DFT results

r2SCAN+SOC run on C7H6O4 (P-1, No. 2) finished: valence spin splitting = 0.00 meV, valence spin splitting coefficient α = 0.00 eV Å, conduction spin splitting = 0.00 meV, conduction spin splitting coefficient α = 0.00 eV Å
r2SCAN+SOC run on Ba6Bi2Te3O18 (Immm) finished: valence spin splitting = 0.00 meV, valence spin splitting coefficient α = 0.00 eV Å, conduction spin splitting = 0.00 meV, conduction spin splitting coefficient α = 0.00 eV Å